First-principles data

Calculations on RuCoNiAl3 (P4mm) (-2% biaxial strain in the (110) plane) with DFT-r2SCAN yield a lattice strain Δd/d_0 of the (110) planes of 1.130 %.